Calculated properties

r2SCAN meta-GGA run on Ti3Cu2Al (P4/mmm) finished: magnetic moment per formula unit = 0.81 μB
r²SCAN+rVV10 run on C18H26N4NiO4 (P-1) finished: net magnetic moment = 2.00 μB per formula unit
r2SCAN meta-GGA run on Cu16Hg8Si7PoTe32 (P-42m) finished: total magnetic moment = 0.00 μB per formula unit
r2SCAN meta-GGA run on LiFeTiO4 (Imma) finished: total spin moment = 0.00 μB per formula unit
DFT (PBEsol) run on CrP4 (C2/c) finished: total magnetic moment = 0.00 μB/formula unit
r²SCANh run on Ba7CaCu16O16 (I-42m) finished: total spin moment = 0.00 μB/formula unit
HSE06 hybrid DFT run on Ag3PS4 (Pmn21) finished: total spin moment per formula unit = 0.00 μB
r²SCAN+rVV10 run on Zn2Sn2BiP3 (C2) finished: magnetic moment per formula unit = 0.00 μB
r2SCAN meta-GGA run on Ti4AlSi7 (I-4m2) finished: net magnetic moment = 0.00 μB per formula unit
r2SCAN meta-GGA run on hexagonal La2O3 (P-3m1) finished: magnetic moment per formula unit = 0.00 μB
r2SCAN meta-GGA run on Y6Co2Sn (Immm) finished: net moment per formula unit = 0.2 μB
r2SCAN meta-GGA run on TcGe2 (I4/mmm) finished: magnetic moment per formula unit = 0.00 μB
r2SCAN meta-GGA run on IrPtCo6Ni2 (Pm) (remark: another spin order may be lower) finished: magnetic moment = 13.59 μB per formula unit
r2SCAN meta-GGA run on NaPd2In (Fm-3m) finished: total spin moment per formula unit = 0.00 μB
r²SCAN+rVV10 run on RbMn2Zn2As3 (Pmna) finished: total magnetic moment = 0.00 μB per formula unit
r²SCAN+rVV10 run on 1T-WTe2 finished: total magnetic moment per formula unit = 0.00 μ_B
DFT (PBE) run on BiVN2F2 (Cmmm) (remark: another spin order may be lower) finished: magnetic moment per formula unit = 1.10 μB
r2SCAN meta-GGA run on Mo4C (P4/nmm) finished: magnetic moment per formula unit = 0.00 μB
DFT (PBE) run on NiPdMn2Co4O8 (C2/m) (remark: doubtful; another spin order may be lower) finished: magnetic moment per formula unit = 8.04 μB
r²SCAN+rVV10 run on Tl3CeU2Se6 (C2/m) finished: total spin moment per formula unit = 0.00 μB
HSE06+D3 run on Pb2Sb3O9Br (R-3) finished: magnetic moment per formula unit = 0.00 μB
r2SCAN meta-GGA run on HfBeSi (P63/mmc) finished: net moment per formula unit = 0.00 μB
DFT (PBE) run on SmB5P (P4mm) (remark: another spin order may be lower) finished: magnetic moment = 5.89 μB per formula unit
r2SCAN meta-GGA run on CaNi2B2 (I4/mmm) finished: magnetic moment = 0.46 μB/formula unit
r2SCAN meta-GGA run on Sr2Pt5Cu5 (Cmmm) finished: magnetic moment = 0.00 μB/formula unit
r2SCAN meta-GGA run on LuAgTe2 (P3m1) finished: magnetic moment = 0.00 μB/formula unit
r2SCAN meta-GGA run on PuCu6Al6 (Immm) finished: net moment per formula unit = 0.00 μB
r²SCAN+U run on Cd2Mn(PO4)2 (P-1) finished: total magnetic moment = 5.00 μB/formula unit
r2SCAN meta-GGA run on CaScMg7Sn (Cmcm) finished: magnetic moment per formula unit = 0.00 μB
r²SCAN+rVV10 run on Cs5Au3O2 (Pbam) finished: total magnetic moment = 0.00 μB per formula unit
r2SCAN meta-GGA run on V3Rh3Pd2 (Immm) finished: net magnetic moment = 0.00 μB per formula unit
HSEsol run on La2SnSe3 (P-4m2) finished: net moment per formula unit = 0.00 μB